DFT results

ordered Ge0.3125Si0.6875 in P1, triclinic, Al_Ge, Wyck. 1a, frac. coords. 0.49 0.43 0.69, most defect-favoring growth limit; r2SCAN with HSE06 band edges; charge-state 0 formation energy (E_F at the VB maximum): 0.85 eV; charge-state -1 formation energy (E_F at the VB maximum): 0.88 eV
Ca4TiN4 in P-1, triclinic, Vac_Ca, 2i site at (0.26, 0.77, 0.52), under the growth conditions most favorable for the defect; r2SCAN with HSE06 band edges; charge-state +1 formation energy (E_F at the VB maximum): 3.71 eV; charge-state -1 formation energy (E_F at the VB maximum): 4.69 eV; charge-state -2 formation energy (E_F at the VB maximum): 5.41 eV
SnO in Pmn21, O vacancy, in the growth that favours it most; r2SCAN+rVV10 with HSE06 band edges (remark: further charges may be stable); charge-state +2 formation energy (E_F at the VB maximum): -0.11 eV; charge-state +1 formation energy (E_F at the VB maximum): 0.44 eV; charge-state 0 formation energy (E_F at the VB maximum): 1.17 eV
Sr7GeN6 in Pbcn, S on N's site, site 8d at 0.17 0.09 1.0, in equilibrium with the phases into which the crystal would decompose; r2SCAN with HSE06 band edges (remark: further charges may be stable); charge-state 0 formation energy (E_F at the VB maximum): 1.66 eV
Ag2ZnSnS4 in I-4, tetragonal, Vac_S, optimal growth conditions for forming the defect; r2SCAN with HSE06 band edges (remark: further charges may be stable); charge-state +2 formation energy (E_F at the VB maximum): 0.69 eV; charge-state +1 formation energy (E_F at the VB maximum): 1.40 eV; charge-state 0 formation energy (E_F at the VB maximum): 1.35 eV
PbTi2O6 in C2/m, monoclinic, Vac_Ti, reservoirs: phases into which the host would decompose; r2SCAN with HSE06 band edges; charge-state -4 formation energy (E_F at the VB maximum): 11.43 eV
SrWON2 in P1, triclinic, Li_Sr, Wyckoff position 1a at (0.74, 0.77, 0.75), chemical potentials set by the host's decomposition phases; r2SCAN with HSE06 band edges; charge-state 0 formation energy (E_F at the VB maximum): 3.60 eV; charge-state -1 formation energy (E_F at the VB maximum): 3.60 eV
cubic FeSe2, Vac_Se, optimal growth conditions for forming the defect; r2SCAN with HSE06 band edges; charge-state +1 formation energy (E_F at the VB maximum): 1.65 eV; charge-state 0 formation energy (E_F at the VB maximum): 3.19 eV; charge-state -1 formation energy (E_F at the VB maximum): 4.88 eV
monoclinic InSe in C2/m, F on Se's site, in the growth that favours it most; r2SCAN+rVV10 with HSE06 band edges; charge-state +1 formation energy (E_F at the VB maximum): -0.15 eV; charge-state -1 formation energy (E_F at the VB maximum): 2.23 eV
Cu2ScInO4 in P-3m1, trigonal, Vac_Sc, optimal growth conditions for forming the defect; r2SCAN with HSE06 band edges (remark: further charges may be stable); charge-state -2 formation energy (E_F at the VB maximum): 6.07 eV; charge-state -3 formation energy (E_F at the VB maximum): 7.27 eV
SrCa8As6 in R-3, rhombohedral, Vac_As, optimal growth conditions for forming the defect; r2SCAN+rVV10 with HSE06 band edges (remark: further charges may be stable); charge-state +3 formation energy (E_F at the VB maximum): -0.44 eV; charge-state +2 formation energy (E_F at the VB maximum): -0.73 eV; charge-state +1 formation energy (E_F at the VB maximum): -0.08 eV
ordered BeTe0.6Se0.4 in I-4m2, tetragonal, H_i, optimal growth conditions for forming the defect; r2SCAN with HSE06 band edges; charge-state +1 formation energy (E_F at the VB maximum): 1.46 eV; charge-state -1 formation energy (E_F at the VB maximum): 3.21 eV
M-HoTaO4, Ho_i, optimal growth conditions for forming the defect; r2SCAN with HSE06 band edges; charge-state +3 formation energy (E_F at the VB maximum): -6.00 eV; charge-state +2 formation energy (E_F at the VB maximum): -2.25 eV; charge-state +1 formation energy (E_F at the VB maximum): 1.86 eV; charge-state 0 formation energy (E_F at the VB maximum): 6.60 eV
SrPTe3 in P21/c, monoclinic, Vac_Sr, optimal growth conditions for forming the defect; r2SCAN+rVV10 with HSE06 band edges (remark: further charges may be stable); charge-state +2 formation energy (E_F at the VB maximum): 1.98 eV; charge-state 0 formation energy (E_F at the VB maximum): 1.75 eV; charge-state -1 formation energy (E_F at the VB maximum): 2.41 eV; charge-state -2 formation energy (E_F at the VB maximum): 3.10 eV
SrCu2GeS4 in P3221, trigonal, Cu_Sr, optimal growth conditions for forming the defect; r2SCAN with HSE06 band edges (remark: further charges may be stable); charge-state 0 formation energy (E_F at the VB maximum): 2.46 eV; charge-state -1 formation energy (E_F at the VB maximum): 2.49 eV; charge-state -3 formation energy (E_F at the VB maximum): 6.47 eV
α-GeSe, Li_Ge, optimal growth conditions for forming the defect; r2SCAN+rVV10 with HSE06 band edges; charge-state 0 formation energy (E_F at the VB maximum): 0.90 eV; charge-state -1 formation energy (E_F at the VB maximum): 0.95 eV